Within r2SCAN + SOC, electrons in NiPt2Se6 (C2/m) (remark: The undoped crystal's own electrons and holes change the coefficient by 10 μV/K or more up to 10²⁰ per cm³ at 300 K, up to 10²¹ at 600 K and up to 10²¹ at 900 K, and the second set's often at heavier doping and lower temperature too. Those values hang on the overlap, and on giving electrons and holes the same relaxation time. r2SCAN can close a real gap. HSE06 gives these bands a gap of 0.11 eV) is found to have a thermoelectric power (TEP) at 900 K with doping of 1e+18 per cubic centimetre of -59 μV K⁻¹, a thermoelectric power (TEP) at 900 K with doping of 1e+19 per cubic centimetre of -60 μV K⁻¹, a thermoelectric power (TEP) at 900 K with doping of 1e+20 per cubic centimetre of -71 μV K⁻¹ and a thermoelectric power (TEP) at 900 K with doping of 1e+21 per cubic centimetre of -101 μV K⁻¹.
Hole-type charge carriers in Cs2ZrO3 (Cmcm) was studied in r2SCAN + SOC, where its thermoelectric power (TEP) at 900 K with doping of 1e+18 per cubic centimetre equals 870 μV K⁻¹, its thermoelectric power (TEP) at 900 K with doping of 1e+19 per cubic centimetre equals 672 μV K⁻¹, its thermoelectric power (TEP) at 900 K with doping of 1e+20 per cubic centimetre equals 473 μV K⁻¹ and its thermoelectric power (TEP) at 900 K with doping of 1e+21 per cubic centimetre equals 275 μV K⁻¹.
Within r2SCAN + SOC, hole-type charge carriers in Ca3ZnGe5O14 (P321) (remark: The holes are so heavy that they may hop rather than move in bands, which the calculation assumes) is found to have a thermoelectric power (TEP) at 900 K with doping of 1e+18 per cubic centimetre of 815 μV K⁻¹, a thermoelectric power (TEP) at 900 K with doping of 1e+19 per cubic centimetre of 616 μV K⁻¹, a thermoelectric power (TEP) at 900 K with doping of 1e+20 per cubic centimetre of 417 μV K⁻¹ and a thermoelectric power (TEP) at 900 K with doping of 1e+21 per cubic centimetre of 214 μV K⁻¹.
Within HSE06 + SOC, electrons in CaZnSi (P63/mmc) is found to have a thermoelectric power (TEP) at 900 K with doping of 1e+18 per cubic centimetre of -19 μV K⁻¹, a thermoelectric power (TEP) at 900 K with doping of 1e+19 per cubic centimetre of -21 μV K⁻¹, a thermoelectric power (TEP) at 900 K with doping of 1e+20 per cubic centimetre of -42 μV K⁻¹ and a thermoelectric power (TEP) at 900 K with doping of 1e+21 per cubic centimetre of -118 μV K⁻¹.
Hole-type charge carriers in ordered InAs0.5P0.5 (P-4m2) was studied in r2SCAN + SOC (remark: The undoped crystal's own electrons and holes change the coefficient by 10 μV/K or more up to 10¹⁸ per cm³ at 600 K and up to 10¹⁹ at 900 K, and the second set's often at heavier doping and lower temperature too. Those values hang on the gap, and on giving electrons and holes the same relaxation time. r2SCAN usually makes a gap too narrow. HSE06 gives these bands a gap of 0.81 eV), where its thermoelectric power (TEP) at 900 K with doping of 1e+18 per cubic centimetre equals 66 μV K⁻¹, its thermoelectric power (TEP) at 900 K with doping of 1e+19 per cubic centimetre equals 442 μV K⁻¹, its thermoelectric power (TEP) at 900 K with doping of 1e+20 per cubic centimetre equals 271 μV K⁻¹ and its thermoelectric power (TEP) at 900 K with doping of 1e+21 per cubic centimetre equals 118 μV K⁻¹.
Within HSE06 + SOC, electrons in Hg3TeSe2 (Cc) is found to have a thermoelectric power (TEP) at 900 K with doping of 1e+18 per cubic centimetre of -59 μV K⁻¹ and a thermoelectric power (TEP) at 900 K with doping of 1e+19 per cubic centimetre of -83 μV K⁻¹.
Electrons as charge carriers in cubic LaAlO3 (Pm-3m) was studied in HSE06 + SOC, where its thermoelectric power (TEP) at 900 K with doping of 1e+18 per cubic centimetre equals -598 μV K⁻¹, its thermoelectric power (TEP) at 900 K with doping of 1e+19 per cubic centimetre equals -401 μV K⁻¹, its thermoelectric power (TEP) at 900 K with doping of 1e+20 per cubic centimetre equals -211 μV K⁻¹ and its thermoelectric power (TEP) at 900 K with doping of 1e+21 per cubic centimetre equals -69 μV K⁻¹.
Within r2SCAN + SOC, hole-type charge carriers in SrPdTeO6 (P312) is found to have a thermoelectric power (TEP) at 900 K with doping of 1e+18 per cubic centimetre of 823 μV K⁻¹, a thermoelectric power (TEP) at 900 K with doping of 1e+19 per cubic centimetre of 625 μV K⁻¹, a thermoelectric power (TEP) at 900 K with doping of 1e+20 per cubic centimetre of 427 μV K⁻¹ and a thermoelectric power (TEP) at 900 K with doping of 1e+21 per cubic centimetre of 233 μV K⁻¹.
Hole-type charge carriers in ordered In0.5Al0.5N (Pna2_1) was studied in HSE06 + SOC, where its thermoelectric power (TEP) at 900 K with doping of 1e+18 per cubic centimetre equals 821 μV K⁻¹, its thermoelectric power (TEP) at 900 K with doping of 1e+19 per cubic centimetre equals 623 μV K⁻¹, its thermoelectric power (TEP) at 900 K with doping of 1e+20 per cubic centimetre equals 425 μV K⁻¹ and its thermoelectric power (TEP) at 900 K with doping of 1e+21 per cubic centimetre equals 234 μV K⁻¹.
Within r2SCAN + SOC, holes in Sr6TeSe2S3 (C2/m) is found to have a thermoelectric power (TEP) at 900 K with doping of 1e+18 per cubic centimetre of 622 μV K⁻¹, a thermoelectric power (TEP) at 900 K with doping of 1e+19 per cubic centimetre of 425 μV K⁻¹, a thermoelectric power (TEP) at 900 K with doping of 1e+20 per cubic centimetre of 233 μV K⁻¹ and a thermoelectric power (TEP) at 900 K with doping of 1e+21 per cubic centimetre of 74 μV K⁻¹.
Within HSE06 + SOC, electrons as charge carriers in Ag3Sn2Si3P6 (I-43m) is found to have a thermoelectric power (TEP) at 900 K with doping of 1e+18 per cubic centimetre of -19 μV K⁻¹, a thermoelectric power (TEP) at 900 K with doping of 1e+19 per cubic centimetre of -111 μV K⁻¹, a thermoelectric power (TEP) at 900 K with doping of 1e+20 per cubic centimetre of -255 μV K⁻¹ and a thermoelectric power (TEP) at 900 K with doping of 1e+21 per cubic centimetre of -118 μV K⁻¹.
Within HSE06 + SOC, hole-type charge carriers in Sc2GeTe4 (C2/m) is found to have a thermoelectric power (TEP) at 900 K with doping of 1e+18 per cubic centimetre of 30 μV K⁻¹, a thermoelectric power (TEP) at 900 K with doping of 1e+19 per cubic centimetre of 386 μV K⁻¹, a thermoelectric power (TEP) at 900 K with doping of 1e+20 per cubic centimetre of 246 μV K⁻¹ and a thermoelectric power (TEP) at 900 K with doping of 1e+21 per cubic centimetre of 102 μV K⁻¹.